First-principles data

ordered In0.125Al0.875N [Cm, no. 8], N 1s core level, reference: TiN, in space group 225; r2SCAN; binding energy from the valence band top: 394.92 eV; binding energy shift: -2.25 eV; initial state part of the shift: -3.65 eV; screening part of the shift: 1.39 eV
antiperovskite Sr3GeO [Pnma, no. 62], Ge 3d core level, reference: germanium, in space group 227; r2SCAN; binding energy from the valence band top: 27.94 eV; binding energy shift: -1.42 eV; initial state part of the shift: -1.47 eV; screening part of the shift: 0.06 eV
Li2TaNbO6 [R3, no. 146], Ta 4f7/2 core level; HSE06; binding energy from the valence band top: 22.29 eV
beta-lithium orthotantalate [C2/c, no. 15], Ta 4f7/2 core level; HSE06; binding energy from the valence band top: 22.33 eV
AgCdInS3 [Cm, no. 8], S 2p3/2 core level; HSE06; binding energy from the valence band top: 160.80 eV
ordered CdTe0.25Se0.75 [P-43m, no. 215], Cd 3d5/2 core level; HSE06; binding energy from the valence band top: 401.88 eV
perovskite lanthanum titanium trioxide [Pnma, no. 62], Ti 2p3/2 core level; r²SCAN+U; binding energy from the valence band top: 456.74 eV
Zr3SiO8 [I-42m, no. 121], Zr 3d5/2 core level; HSE06; binding energy from the valence band top: 178.22 eV
Ca3SiO [Pnma, no. 62], Si 2p3/2 core level; HSE06; binding energy from the valence band top: 98.06 eV
wurtzite-stannite Cu2MgSiS4, S 2p3/2 core level; HSE06; binding energy from the valence band top: 161.34 eV
Sr4Ti3O10 [I4/mmm], O 1s core level, reference: IrO2, in space group 136; r2SCAN; binding energy from the valence band top: 527.75 eV; binding energy shift: -2.25 eV; initial state part of the shift: -3.46 eV; screening part of the shift: 1.22 eV
Bi2O2Te [I4/mmm], O 1s core level; HSE06; binding energy from the valence band top: 528.75 eV
SrAgP [P63/mmc], P 2p3/2 core level; HSE06; binding energy from the valence band top: 128.42 eV
Ag6SiO4(SO4) [I41/amd], S 2p core level, reference: 2H-TaS2, in space group 194; r2SCAN; binding energy from the valence band top: 168.06 eV; binding energy shift: 7.25 eV; initial state part of the shift: 5.71 eV; screening part of the shift: 1.54 eV
PZT 75/25 [I4mm, no. 107], Zr 3d5/2 core level; HSE06; binding energy from the valence band top: 178.19 eV
Cu2ZnSnS4 [I-4], Cu 2p core level, reference: copper, in space group 225; r2SCAN; binding energy from the valence band top: 932.27 eV; binding energy shift: -0.43 eV; initial state part of the shift: -1.34 eV; screening part of the shift: 0.91 eV
wurtzite-kesterite copper zinc silicon sulfide, S 2p core level, reference: 2H-TaS2, in space group 194; r2SCAN; binding energy from the valence band top: 162.34 eV; binding energy shift: 1.53 eV; initial state part of the shift: 0.79 eV; screening part of the shift: 0.74 eV
WO3 [P4/nmm], W 4f7/2 core level; HSE06; binding energy from the valence band top: 32.95 eV
ordered Sn0.5Ge0.5Te [Pm, no. 6], Te 3d5/2 core level; HSE06; binding energy from the valence band top: 569.86 eV
YCuS2 [Pnma], Cu 2p3/2 core level; HSE06; binding energy from the valence band top: 929.51 eV
Sr4Nb2O9 [P63/m, no. 176], O 1s core level; HSE06; binding energy from the valence band top: 526.26 eV
Al4SbAs3 [P-43m], Sb 3d core level, reference: antimony, in space group 166; r2SCAN; binding energy from the valence band top: 526.94 eV; binding energy shift: -1.26 eV; initial state part of the shift: -1.93 eV; screening part of the shift: 0.67 eV
chalcopyrite AgAlS2 [I-42d], Ag 3d5/2 core level; HSE06; binding energy from the valence band top: 364.63 eV
Mg2CdS3 [Fdd2, no. 43], S 2p core level, reference: 2H-TaS2, in space group 194; r2SCAN; binding energy from the valence band top: 160.11 eV; binding energy shift: -0.70 eV; initial state part of the shift: -1.74 eV; screening part of the shift: 1.05 eV
ordered Mg0.25Zn0.75O [Pmn21, no. 31], O 1s core level; HSE06; binding energy from the valence band top: 527.03 eV
orthorhombic lanthanum gallate [Pnma, no. 62], Ga 2p core level, reference: gallium, in space group 64; r2SCAN; binding energy from the valence band top: 1115.02 eV; binding energy shift: -1.38 eV; initial state part of the shift: -3.37 eV; screening part of the shift: 1.98 eV
hexagonal gallium(III) phosphide, Ga 2p3/2 core level; HSE06; binding energy from the valence band top: 1113.60 eV
ordered Hf0.5Ti0.5O2 [P-1, no. 2], O 1s core level; HSE06; binding energy from the valence band top: 526.34 eV
InAl3N4 [Cm], In 3d5/2 core level; HSE06; binding energy from the valence band top: 439.83 eV